La2Al3Si3 in P3m1, (01-13) surface by r²SCAN => surface energy per unit area 1.01 J/m2
monoclinic Mn₂Pd₆Ag in C2/m, No. 12, (100) facet, 16.4 Å film by PET-OMat-S (machine-learned potential) (remark: not the ground state) => surface energy per unit area 1.57 J/m2